Calculated properties

TaPt3 [Pm-3m] by HSE06 -> conventional cell volume (Z = 1) 62.09 Å³
Sn6Si3Ge [Imm2] by HSE06 -> cell volume 576.1 Å³, number of formula units Z 2
tetragonal C6SiSn [I-4] by PET-OMat-S (machine-learned potential) -> conventional cell volume 143.2 Å³, number of formula units Z 2
hexagonal Sc-Mn-Co compound Sc2MnCo3 [P6_3/mmc] by r2SCAN -> conventional cell volume 172.6 Å³, number of atoms in the cell 12
monoclinic CCa2GeOs2Si [Cm] by PET-OMat-S (machine-learned potential) -> unit cell volume (14 atoms) 252.2 Å³
tetragonal Ag-Cu-Al compound Ag2CuAl [P4/mmm] by EAM (force field) -> volume of the conventional unit cell (Z = 1) 63.19 Å³, volume per atom 15.80 Å³
MoVS2Se2 [P3m1] by PBE+D3(BJ) -> volume of the unit cell 108.5 Å³, number of formula units Z 1
Mg7Si4O14(OH)2 [C2] by HSE06 -> conventional cell volume 540.6 Å³, number of formula units Z 2
orthorhombic Fe-Co-Pt-Ni compound FeCoPtNi [Pmmm] by PBEsol -> unit cell volume (4 atoms) 47.66 Å³, volume per atom 11.91 Å³
monoclinic La-Ag-Ga compound La3Ag2Ga4 [C2/m] by PBEsol -> cell volume (Z = 2) 410.8 Å³
Li3PtTl [R3m] by PBEsol -> cell volume (hexagonal axes) 239.6 Å³, number of atoms in the cell 15
TlErP2Se6 [P21] by r2SCAN+rVV10 -> volume of the conventional unit cell 512.8 Å³, number of atoms in the cell 20
monoclinic Ti-Al-Ga compound Ti10AlGa [C2/m] by PBEsol (remark: doubtful: it relaxed to a cell whose proportions differ from the given one's by over 8%) -> unit-cell volume 387.1 Å³, number of formula units Z 2, volume per atom 16.13 Å³
monoclinic As3Nb2P5W2 [Cm] by r2SCAN -> conventional cell volume 389.3 Å³, number of formula units Z 2, volume per atom 16.22 Å³
triclinic GaInMgSSe2Te [P1] by HSE06 -> conventional cell volume (7 atoms) 196.2 Å³
monoclinic Ge2Sc2Se2Te3 [Cm] by PET-MAD-S 1.6 (machine-learned potential) -> unit-cell volume 489.2 Å³, number of atoms in the cell 18
monoclinic AsNa6PS8 [Pm] by PET-OMAD-S (machine-learned potential) -> unit-cell volume 421.1 Å³, number of formula units Z 1
orthorhombic ruthenium palladium platinum oxide Ru2PdPtO8 [Immm] by OFR2 -> unit cell volume 255.2 Å³, number of atoms in the cell 24
trigonal Mg-Au-Pd compound Mg6Au2Pd [P-3m1] by PBEsol -> conventional cell volume 162.2 Å³, number of atoms in the cell 9, volume per atom 18.02 Å³
ZrTe2 [C2/m] by r2SCAN -> conventional cell volume 575.3 Å³, number of atoms in the cell 18
RuPt4Zn [P4/mmm] by SOGGA11 -> cell volume 88.30 Å³, number of formula units Z 1
chalcopyrite InLiS2 by PBEsol -> volume of the unit cell (Z = 4) 360.4 Å³, volume per atom 22.53 Å³
PbSO3 [P21/m] by optB88-vdW -> volume of the unit cell (10 atoms) 150.9 Å³, volume per atom 15.09 Å³
CsCl-type SrTe [Pm-3m] by HSE06 -> cell volume V 67.30 Å³, number of atoms in the cell 2